Computed values

According to DFT (r2SCAN), BeMgTe2 (P-4m2, #115) (remark: signs depend on the cell's orientation) has a nonlinear optical coefficient d31 of -6.99 pm/V.